{"formula": "CsCuTe", "sg": "P63/mmc", "xc": "r²SCAN+rVV10", "cell volume [Å³]": 197.3, "number of formula units Z": 2, "volume per atom [Å³]": 32.89}
{"formula": "CsYIn2I6", "sg": "R3", "xc": "PBEsol", "cell volume V (hexagonal axes, 30 atoms) [Å³]": 1401}
{"formula": "YOs4Sb12", "sg": "Im-3", "xc": "r²SCAN+D3(BJ)", "cell volume (34 atoms) [Å³]": 806.2}
{"formula": "Au2Al2STeSe2", "sg": "C2", "xc": "PET-MAD-S 1.6 (machine-learned potential)", "unit cell volume [Å³]": 392.5, "number of formula units Z": 2}
{"formula": "HgCu4", "sg": "I4/m", "xc": "HISS", "unit cell volume [Å³]": 137.5, "number of atoms in the cell": 10}
{"formula": "Ca2CoIr", "sg": "R3m", "xc": "r²SCAN+rVV10", "volume of the conventional unit cell (hexagonal axes, Z = 3) [Å³]": 317.6, "volume per atom [Å³]": 26.47}
{"formula": "Zr2BrCl5", "sg": "Amm2", "xc": "r²SCAN+rVV10", "unit-cell volume (16 atoms) [Å³]": 435.0}
{"formula": "Ti2PtN", "sg": "Cmcm", "xc": "PBEsol", "volume of the unit cell (Z = 4) [Å³]": 198.2}
{"formula": "MnRhCuAl2", "sg": "I4mm", "xc": "r2SCAN", "cell volume (Z = 2) [Å³]": 134.1, "volume per atom [Å³]": 13.41}
{"formula": "TaIr", "sg": "P4/mmm", "xc": "SCAN", "conventional cell volume (2 atoms) [Å³]": 30.74}
{"formula": "Hf2PtS4Se2", "sg": "P3m1", "xc": "r²SCAN+D3(BJ)", "unit cell volume [Å³]": 199.3, "number of atoms in the cell": 9}
{"formula": "NpRu2Ge2", "sg": "I4/mmm", "xc": "r2SCAN", "cell volume V [Å³]": 178.6, "number of formula units Z": 2}